AgCu7 (space group P4/mmm)
functional: r2SCAN+SOC
volume: 12.2 Å³/atom

Pt3S3Se5Zr (space group Pm)
functional: PET-OMAD-S+D3(BJ) (machine-learned potential)
remark: doubtful: it relaxed to a cell whose proportions differ from the given one's by over 8%
volume: 19.0 Å³/atom